Calculated properties

r2SCAN run on NaFeAs (P4/nmm) finished: isochoric heat capacity (50 K) = 18.9 J/(mol K), isochoric heat capacity (100 K) = 47.1 J/(mol K), isochoric heat capacity (200 K) = 65.7 J/(mol K), isochoric heat capacity (298 K) = 70.5 J/(mol K), isochoric heat capacity (600 K) = 73.8 J/(mol K), isochoric heat capacity (1000 K) = 74.4 J/(mol K)
r²SCAN+rVV10 run on ZrUNaSe4 (Imma, #74) finished: energy above hull = 66 meV/atom, cohesive energy = 4.94 eV/atom, states at Fermi level = 0.25 per eV per atom, unenhanced Sommerfeld coefficient = 4.13 mJ/(mol K²), density = 5.56 g/cm³, formation energy with spin-orbit coupling = -1.509 eV/atom
r2SCAN run on Au4Sc3Ge2 (P-62m, #189) finished: energy above hull = 66 meV/atom, cohesive energy = 4.48 eV/atom, states at Fermi level = 0.36 per eV per atom, unenhanced Sommerfeld coefficient = 7.56 mJ/(mol K²), density = 10.58 g/cm³, formation energy with spin-orbit coupling = -0.773 eV/atom
first-order quasi-harmonic phonons in HSE06 (with r²SCAN's k-mesh correction) run on ZrMgO3 (R3c, #161) finished: thermal pressure coefficient at 300 K by HSE06 = 3.83 MPa/K, Reuss bulk modulus at 300 K by HSE06 = 158.4 GPa, heat capacity at constant pressure at 300 K by HSE06 = 96.5 J/(mol K), thermal expansion along a at 300 K by HSE06 = 7.4 10⁻⁶/K, thermal expansion along b at 300 K by HSE06 = 7.4 10⁻⁶/K, thermal expansion along c at 300 K by HSE06 = 9.2 10⁻⁶/K
PBEsol+DMFT run on B2 AlCo (Pm-3m, #221) finished: electronic heat capacity coefficient γ = 2.102 mJ/(mol K²)
r2SCAN run on RhSc6Te2 (P-62m, #189) finished: energy above hull = 0.0 meV/atom, cohesive energy = 4.66 eV/atom, states at Fermi level = 0.91 per eV per atom, unenhanced Sommerfeld coefficient = 19.35 mJ/(mol K²), density = 5.26 g/cm³, formation energy with spin-orbit coupling = -0.862 eV/atom
r2SCAN run on Rh2PrB2C (I4/mmm, #139) finished: energy above hull = 0.0 meV/atom, states at Fermi level = 0.31 per eV per atom, unenhanced Sommerfeld coefficient = 4.44 mJ/(mol K²), density = 8.24 g/cm³
PBEsol+DMFT run on CoSbTe (Pmn21), on the lattice of IrSbTe finished: electronic heat capacity coefficient γ = 2.172 mJ/(mol K²)
r2SCAN run on Ti4ON3 (Pm-3m, #221) finished: vibrational entropy (50 K) = 3.2 J/(mol K), vibrational entropy (100 K) = 26.4 J/(mol K), vibrational entropy (200 K) = 85.6 J/(mol K), vibrational entropy (298 K) = 140.0 J/(mol K), vibrational entropy (600 K) = 260.0 J/(mol K), vibrational entropy (1000 K) = 357.6 J/(mol K)
r²SCAN+rVV10 run on GaS (R-3m, #166) finished: isochoric heat capacity (50 K) = 11.0 J/(mol K), isochoric heat capacity (100 K) = 24.6 J/(mol K), isochoric heat capacity (200 K) = 39.4 J/(mol K), isochoric heat capacity (298 K) = 44.6 J/(mol K), isochoric heat capacity (600 K) = 48.4 J/(mol K), isochoric heat capacity (1000 K) = 49.4 J/(mol K) [measured: GaS (P63/mmc): heat capacity 46 J/(mol K) (298.15 K)]
r2SCAN run on Ag2P2O7 (C2/c, #15) finished: isochoric heat capacity (50 K) = 44 J/(mol K), isochoric heat capacity (100 K) = 88 J/(mol K), isochoric heat capacity (200 K) = 148 J/(mol K), isochoric heat capacity (298 K) = 186 J/(mol K), isochoric heat capacity (600 K) = 240 J/(mol K), isochoric heat capacity (1000 K) = 261 J/(mol K)
r2SCAN run on Ag3GeF8 (C222, #21) finished: energy above hull = 61 meV/atom, cohesive energy = 3.44 eV/atom, states at Fermi level = 0.44 per eV per atom, unenhanced Sommerfeld coefficient = 12.4 mJ/(mol K²), density = 4.52 g/cm³